crystal; functional; remark; result
AgLaOS(001) covered by Ba5Nb4O15(0001); r2SCAN+rVV10; -; "work of separation 1.15 J/m²; shortest distance across 2.29 Å; interface dipole -2.40 eV"
SrTiO3(100) covered by ZnAl2Se4(100); r2SCAN+rVV10; -; "work of separation 0.283 J/m²; shortest distance across 3.19 Å; interface dipole 0.457 eV"
Mg(0001) covered by Ru(0001); r2SCAN+rVV10; -; "work of separation 3.06 J/m²; shortest distance across 2.58 Å; contact potential 1.23 eV"
CaMoO4(001) covered by ferroelectric orthorhombic HfO2(100); r2SCAN+rVV10; -; "work of separation 2.18 J/m²; shortest distance across 2.24 Å; interface dipole 0.66 eV"
BaZrO3(100) covered by Be(0001), fit 4; r2SCAN+rVV10; this method failed a lab check: work of separation; work of separation 0.969 J/m²
Sb(0001) covered by CaTi2O4(001); r2SCAN+rVV10; -; "work of separation 1.06 J/m²; shortest distance across 3.13 Å; contact potential -1.35 eV"
Y3TaO7(010) covered by Si(100), fit 2; r2SCAN+rVV10; -; "work of separation 1.32 J/m²; shortest distance across 1.67 Å; interface dipole 1.37 eV"
Al(100) covered by BaMoO3(100); r2SCAN+rVV10; -; "work of separation 2.41 J/m²; shortest distance across 1.98 Å; contact potential -1.12 eV"
AgTaF6(001) covered by ScNbO4(010); r2SCAN+rVV10; -; "work of separation 0.87 J/m²; shortest distance across 2.30 Å; interface dipole 0.63 eV"
Fm-3m SrCl2(110) on C2/c PrNbO4(110); r2SCAN+rVV10; -; "work of separation 0.98 J/m²; shortest distance across 2.38 Å; interface dipole 1.17 eV"
Pm-3m Ti3AlC(110) on P-3m1 SrMg2N2(10-11); r2SCAN+rVV10; this method failed a lab check: work of separation; work of separation 2.05 J/m²
Pm-3m ScPt(110) on P-3m1 Tm2O2S(0001); r2SCAN+rVV10; this method failed a lab check: work of separation; work of separation 1.60 J/m²
C2/c Nb2O5(001) on Pn-3m Ag2O(110); r2SCAN+rVV10; -; "work of separation 1.33 J/m²; shortest distance across 1.94 Å; interface dipole 1.88 eV"
GdScO3(001) covered by Fe3Al(110); r2SCAN+rVV10; this method failed a lab check: work of separation; work of separation 1.69 J/m²
Pnnm Bi2O2S(110) on R-3m Bi2GeTe4(0001); r2SCAN+rVV10; -; "work of separation 0.275 J/m²; shortest distance across 3.30 Å; interface dipole -0.0218 eV"
Bi(0001)/Al2O3(0001) (corundum type) interface; r2SCAN+rVV10; this method failed a lab check: a work of adhesion's change between two substrates; "work of separation 0.44 J/m²; work of adhesion (at most twice the metal's surface energy) 0.44 J/m²"
Pnma CaZrO3(001) on Fddd Ag2SeO4(011); r2SCAN+rVV10; -; "work of separation 1.35 J/m²; shortest distance across 2.26 Å; interface dipole -0.0106 eV"
Ni(001)/HfO2(001) (tetragonal zirconia type) interface; r2SCAN+rVV10; this method failed a lab check: a work of adhesion's change between two substrates; "work of separation 1.60 J/m²; work of adhesion (at most twice the metal's surface energy) 1.60 J/m²; contact angle 117 degrees"
P4/mmm NbIr(100) on Cmcm CaTi2O4(001); r2SCAN+rVV10; -; "work of separation 2.51 J/m²; shortest distance across 2.07 Å; contact potential 1.08 eV"
AlInP2(100) [zincblende (110)] covered by ferroelectric orthorhombic ZrO2(110); r2SCAN+rVV10; -; "work of separation 1.44 J/m²; shortest distance across 1.73 Å; interface dipole -1.32 eV"
stack of two CrAgP2S6 monolayers; r2SCAN+rVV10; this method failed a lab check: work of separation; work of separation 0.25 J/m²
Cr(110)/C-terminated antiperovskite-type Ti3AlC(111) interface; r2SCAN+rVV10; -; "work of separation 4.77 J/m²; work of adhesion (at most twice the metal's surface energy) 4.77 J/m²; contact angle 59 degrees; spacing 1.18 Å"
F-43m ZnTe(111)B on P63/mmc MoSe2(0001), fit 2; r2SCAN+rVV10; -; "work of separation 0.303 J/m²; shortest distance across 2.64 Å; interface dipole 1.14 eV"
Fm-3m PbSe(100) on P63/mmc MoTe2(0001), fit 2; r2SCAN+rVV10; -; "work of separation 0.387 J/m²; shortest distance across 3.77 Å; interface dipole -0.0431 eV"
TiO2(101) [I41/amd] covered by TiSe(10-10); r2SCAN+rVV10; this method failed a lab check: work of separation; work of separation 0.87 J/m²
InTe(100) covered by NbRu(101); r2SCAN+rVV10; -; "work of separation 2.41 J/m²; shortest distance across 2.64 Å; contact potential 0.0643 eV"
Te(10-10) covered by YCuS2(001); r2SCAN+rVV10; -; "work of separation 0.27 J/m²; shortest distance across 2.57 Å; interface dipole 0.38 eV"
In(101)/Al-terminated aluminium diboride-type AlB2(10−14) interface; r2SCAN+rVV10; -; "work of separation 1.40 J/m²; work of adhesion (at most twice the metal's surface energy) 1.03 J/m²; contact angle 0 degrees; spacing 1.99 Å"
cubic GaN(110) covered by Na(100); r2SCAN+rVV10; this method failed a lab check: work of separation; work of separation 0.866 J/m²
Pd5B2(201) covered by FeNi(101); r2SCAN+rVV10; -; "work of separation 3.65 J/m²; shortest distance across 1.99 Å; contact potential 0.06 eV"
Ta3N5(001) covered by La2O2S(0001); r2SCAN+rVV10; -; "work of separation 1.60 J/m²; shortest distance across 2.03 Å; interface dipole -0.552 eV"
P4/nmm LaOF(101) on Fm-3m GeTe(111); r2SCAN+rVV10; -; "work of separation 0.55 J/m²; shortest distance across 1.96 Å; interface dipole -2.12 eV"